Simulation summary

Compound & Space group & Case & Functional & Result \\
\hline
URh5Zn2 intermetallic & I4/mmm, No. 139 & - & r2SCAN meta-GGA & permittivity at 633 nm (ε1) 8.3; permittivity at 633 nm (ε2) 35 \\
Cs$_{4}$NaAu$_{3}$ & Pmm2 & - & r2SCAN meta-GGA & permittivity at 633 nm (ε1) 2.6; permittivity at 633 nm (ε2) 5.3 \\
InAlSe$_{3}$ & Cmc2$_{1}$ & 300 K & r2SCAN+rVV10 & cubic forces at classical thermal displacements percent of harmonic 18; four phonon percent of heat carrying phonons scattering 7; tunnelling percent of conductivity 3 \\
Sr$_{2}$RuN$_{3}$ & C2/c & - & r2SCAN meta-GGA & plasma frequency 1.62 eV; rms Fermi velocity 1.78 ×10⁵ m/s; resistivity times mean free path 35.4 ×10⁻¹⁶ Ω m²; lowest plasma frequency 1.05 eV; highest plasma frequency 2.25 eV; resistivity times mean free path along best axis 19.0 ×10⁻¹⁶ Ω m² \\